DFT results

Task: estimate the GGA-PBEsol result for HfOs3B [Pm-3m].
Answer: conventional cell volume 68.95 Å³ and number of formula units Z 1

Task: estimate the r²SCAN result for HfTiNb [P-3m1].
Answer: unit-cell volume (Z = 2) 115.1 Å³

Task: estimate the PET-OMat-S (machine-learned potential) result for MgCu2O3 [P3m1].
Answer: cell volume V (Z = 2) 141.8 Å³

Q: What does GGA-PBE give for Pd5Ni [P-3m1]?
A: The unit cell volume is 88.33 Å³ and the number of formula units Z is 1.

Q: What does SevenNet-l3i5 (machine-learned potential) give for CaF2-type PtAl2?
A: The volume of the conventional unit cell is 210.2 Å³, the number of atoms in the cell is 12 and the volume per atom is 17.52 Å³.

Task: estimate the PET-OMat-S (machine-learned potential) result for Heusler ZrCo2Sn.
Answer: cell volume 249.7 Å³, number of atoms in the cell 16 and volume per atom 15.60 Å³

Q: What does r²SCAN give for Ni6Ge2As [P-62m]?
A: The unit cell volume is 107.7 Å³ and the number of formula units Z is 1.

Q: What does MS0 give for Zr2CO [R-3m]?
A: The unit cell volume (hexagonal axes, Z = 3) is 151.8 Å³ and the volume per atom is 12.65 Å³.

Task: estimate the r²SCAN+rVV10 result for ThTe3 [P2_1/m].
Answer: unit cell volume (8 atoms) 285.7 Å³

Q: What does PET-OMat-S (machine-learned potential) give for Tm2PdPtP2 [P-4m2]?
A: The volume of the unit cell (Z = 1) is 120.4 Å³.

Task: estimate the PET-OMat-S (machine-learned potential) result for In2Ga3Sb5 [Imm2].
Answer: cell volume V 650.6 Å³ and number of formula units Z 2

Q: What does r²SCAN give for MgAu2Ga [P6_3/mmc]?
A: The unit cell volume is 144.7 Å³ and the number of formula units Z is 2.

Task: estimate the r²SCAN+rVV10 result for CeGdSe3 [Pnma].
Answer: unit cell volume 520.2 Å³, number of formula units Z 4 and volume per atom 26.01 Å³

Task: estimate the r²SCAN+rVV10 result for FrRbAg2Te2 [C2/m].
Answer: cell volume (12 atoms) 427.8 Å³

Task: estimate the PET-OMat-S (machine-learned potential) result for SrMg2N2 [P-3m1].
Answer: unit-cell volume 73.61 Å³ and number of atoms in the cell 5

Task: estimate the r²SCAN+rVV10 result for Ag18Bi5WSe18 [P1].
Answer: conventional cell volume (42 atoms) 986.2 Å³